Simulation summary

Crystal & Symmetry & System & Method & Remark & Result & experiment \\
\hline
LaRhAl4Ge2 & P4/mmm & - & r2SCAN & - & La 5d PDOS at E$_{F}$ (states/eV/La atom) 0.39; La 4f PDOS at E$_{F}$ (states/eV/La atom) 0.19; Rh 4d PDOS at E$_{F}$ (states/eV/Rh atom) 0.067; Al 3p PDOS at E$_{F}$ (states/eV/Al atom) 0.19; Ge 4s PDOS at E$_{F}$ (states/eV/Ge atom) 0.019; Ge 4p PDOS at E$_{F}$ (states/eV/Ge atom) 0.19 & - \\
Ba$_{2}$SrIn$_{3}$ & Cmmm & - & r2SCAN & - & elastic tensor component C$_{44}$ 24.2 GPa; elastic tensor component C$_{55}$ 24.8 GPa & - \\
Ca$_{2}$ZnNi$_{2}$ & Immm & (100)-plane biaxial strain: +0.8% & SevenNet-l3i5 (machine-learned potential) & without LO-TO splitting & maximum zone-center phonon frequency (no LO-TO splitting) 217 cm⁻¹ & - \\
Nb$_{2}$AuGa & P4/mmm & - & r2SCAN & - & mean Bader charge on niobium atoms 0.80 e; mean Bader charge on gold atoms -1.41 e; mean Bader charge on gallium atoms -0.20 e & - \\
Li3PaS4 & P2/c & O on S's site & r2SCAN, against HSE06's band edges & - & peak emission energy E$_{em}$ of the defect 2.07 eV; classical barrier for nonradiative carrier capture 2.03 eV & - \\
(101)-oriented Zr$_{5}$VRu$_{4}$ surface & P4/mmm & thickness t = 12.7 Å & r2SCAN & - & nearest-neighbor distance averaged over all atoms 2.737 Å; vertical distance between the film's topmost and bottommost nuclei 12.12 Å; shortest interatomic contact 2.552 Å & - \\
Ru$_{4}$Pd$_{4}$Ni & I4/mmm & +3% [001] uniaxial strain & PBEsol & - & R at 589 nm 77.16 %; optical constant n at 589 nm 2.617; optical constant n at 193 nm 0.765; extinction coefficient k at 193 nm 2.079 & - \\
I23 Bi12SiO20(100) on I4/mmm Sr4As2O(001) & - & - & r2SCAN+rVV10 & - & work of separation 1.17 J/m²; shortest nearest-neighbour distance across the interface 2.40 Å; interface dipole potential -0.84 eV & - \\
Na2Ta4O11 & R-3c & O vacancy, site 36f at 0.03 0.28 0.53 & r2SCAN with HSE06 band edges & further charges may be stable & ZPL position for hole capture by a center of charge +1 4.12 eV; lattice relaxation energy for hole capture by the +1 charge state 1.13 eV; mean energy of the phonons coupled to hole capture by a centre of charge +1 56 meV; lower-bound estimate of the Huang–Rhys parameter S for hole trapping in charge state +1 20.0; classical nonradiative hole-trapping barrier (defect charge +1 before capture) 1.99 eV; E$_{em}$ (radiative h⁺ capture, initial charge +1) 2.99 eV & - \\
BaRu$_{2}$Xe$_{5}$F$_{22}$ & Fmmm & - & r2SCAN and HSE06 & - & highest polar LO phonon frequency 691 cm⁻¹ & - \\
ZrCoIrAl & F-43m & - & r2SCAN & - & intensity reflection coefficient at 450 nm 47 %; intensity reflection coefficient at 550 nm 45 %; intensity reflection coefficient at 633 nm 42 %; intensity reflection coefficient at 650 nm 42 % & - \\
arsenic oxychloride & P2$_{1}$/c & - & r2SCAN+rVV10 & - & distance to the convex hull 5 meV atom⁻¹; E$_{coh}$ 3.53 eV per atom; mass density 3.23 g/cm^3 & - \\
chromium monosilicide & P2$_{1}$3 & - & r2SCAN & - & elastic shear modulus 113 GPa; E 274 GPa & Young's modulus 269.78 GPa \\
gamma′-trinickel aluminide & - & - & OFR2 & - & volume 10.9 Å3/atom & - \\
(101)-oriented Y$_{5}$Pd$_{4}$In surface & P4/mmm & thickness t = 3.4 Å & rev-vdW-DF2 & - & E$_{vac}$ − E$_{F}$ 3.45 eV & - \\
AlAsSiS & P3m1 & - & HSE06+BSE & - & 50th-percentile optical transition energy 4.788 eV & - \\